Simulation summary

| crystal | symmetry | theory | result |
|---|---|---|---|
| D03 Ta3W | - | DFT-r2SCAN | mean linear thermal expansion (100 K) 4.5 ppm/K; mean linear thermal expansion (200 K) 5.7 ppm/K; mean linear thermal expansion (300 K) 6.0 ppm/K; mean linear thermal expansion (400 K) 6.2 ppm/K; mean linear thermal expansion (500 K) 6.3 ppm/K; mean linear thermal expansion (700 K) 6.4 ppm/K |
| cubic Zn2Ti3O8 | - | DFT-r2SCAN | mean linear thermal expansion (1300 K) 7.9 ppm/K |
| indium gallium nitride (InGaN2) | I-42d | DFT-r2SCAN | mean linear thermal expansion (200 K) 2.6 ppm/K; mean linear thermal expansion (300 K) 3.9 ppm/K; mean linear thermal expansion (400 K) 4.7 ppm/K; mean linear thermal expansion (500 K) 5.2 ppm/K; mean linear thermal expansion (700 K) 5.6 ppm/K; mean linear thermal expansion (1000 K) 5.9 ppm/K |
| YbCd | Pm-3m | DFT-r2SCAN | mean linear thermal expansion (100 K) 15.1 ppm/K; mean linear thermal expansion (200 K) 16.6 ppm/K; mean linear thermal expansion (300 K) 17.0 ppm/K; mean linear thermal expansion (400 K) 17.2 ppm/K; mean linear thermal expansion (500 K) 17.3 ppm/K; mean linear thermal expansion (700 K) 17.5 ppm/K |
| BeCN2 | I-42d | DFT-r2SCAN | mean linear thermal expansion (1300 K) 9.5 ppm/K |
| Ru2B3 | P63/mmc | DFT-r2SCAN | mean linear thermal expansion (1000 K) 7.1 ppm/K; mean linear thermal expansion (1300 K) 7.2 ppm/K |
| YMn2O5 | Pbam | r²SCAN+U | mean linear thermal expansion (1300 K) 9.1 ppm/K |
| hexagonal Sb2Te | - | r²SCAN+rVV10 | mean linear thermal expansion (100 K) 13.5 ppm/K; mean linear thermal expansion (200 K) 14.5 ppm/K; mean linear thermal expansion (300 K) 14.7 ppm/K; mean linear thermal expansion (400 K) 14.7 ppm/K; mean linear thermal expansion (500 K) 14.7 ppm/K |